Simulation summary

According to DFT-r2SCAN, tetragonal Li5PTe (space group P4/mmm, tetragonal) has a hole mass (harmonic mean over directions) of 0.513 m_e.
According to DFT-r2SCAN, the complex formed by a Ga-on-As antisite and Ga-site B in cubic GaAs (remark: B_Ga–Ga_As can rearrange into a lower defect) has a binding energy (positive if they attract) (B_Ga(0) + Ga_As(+1) → B_Ga–Ga_As(+1)) of 0.44 eV, a binding energy (positive if they attract) (B_Ga(0) + Ga_As(0) → B_Ga–Ga_As(0)) of 0.46 eV and a binding energy (positive if they attract) (B_Ga(0) + Ga_As(-1) → B_Ga–Ga_As(-1)) of 0.42 eV.
At the DFT-PBEsol level, tetragonal Fe4NbHf3 (space group P4/mmm, tetragonal) shows a bulk modulus of 194 GPa.
At the DFT-r2SCAN level, tetragonal PdMgBa (space group P4/nmm, tetragonal) shows a shear modulus of 13.8 GPa, a Young's modulus of 34.7 GPa, a Poisson ratio of 0.26, a density of 5.20 g/cm³, a hydrostatic bulk modulus of 21.5 GPa and a universal anisotropy index of 1.5.